Formula	Symmetry	Method	Volume of the unit cell [Å³]	Number of atoms in the cell	Volume per atom [Å³]
CuGaSiSe4	Ama2	DFT-PBEsol	632.3	28	22.58